Calculated properties

When La2BiO2(103)/FeAl3Si2(100) is calculated with r2SCAN+rVV10, the interface separation energy is 1.25 J/m2, the shortest interfacial contact distance is 1.80 angstrom and the contact potential difference is -1.10 eV.

When an Al(001) coating on Mg-ended aluminium diboride-structured MgB2(0001) is calculated with r2SCAN+rVV10, the work of interfacial separation per unit area is 2.02 J/m2, the effective work of adhesion min(W_sep, 2γ_metal) is 2.02 J/m2 and the interfacial spacing d is 2.38 angstrom.

When ZrAl3(001)/CaF2(111) is calculated with r2SCAN+rVV10 (remark: this method failed a lab check: work of separation), the interface separation energy is 0.488 J/m2.

When Pnma SrZnO2(100) on F-43m AlAs(110) is calculated with r2SCAN+rVV10, the interface separation energy is 1.01 J/m2, the shortest interfacial contact distance is 1.68 angstrom and the interface dipole potential step ΔV is -1.00 eV.

We ran r2SCAN+rVV10 on PtSi(100)/SiB3(110) (remark: this method failed a lab check: work of separation) and found that its interface separation energy is 2.61 J/m2.

When ZrGe2(021)/PtSb(10-10) is calculated with r2SCAN+rVV10, the interface separation energy is 1.10 J/m2, the shortest interfacial contact distance is 2.67 angstrom and the contact potential difference is 0.01 eV.

When Cu2SnTe3(010)/HoHg(110) is calculated with r2SCAN+rVV10, the interface separation energy is 1.46 J/m2, the shortest interfacial contact distance is 2.87 angstrom and the contact potential difference is 0.593 eV.

When Pmmn Cu3Sn(001) on R-3m CsICl2(01-12) is calculated with r2SCAN+rVV10 (remark: this method failed a lab check: work of separation), the interface separation energy is 0.685 J/m2.